Computed values

According to r2SCAN0, Sr2ZnSn2OS6 (P-421m) has a formation energy of -1.46 eV/atom.
At the DFT (r2SCAN) level, BaPd2Sb2 (P4/nmm) shows a formation energy of -0.87 eV/atom.
According to mBEEF, CuSc2ZrO (P4/mmm) has a formation energy of -1.28 eV/atom.
According to rev-vdW-DF2, S<sub>3</sub>SnZr (No. 62) has a formation energy of -1.21 eV/atom.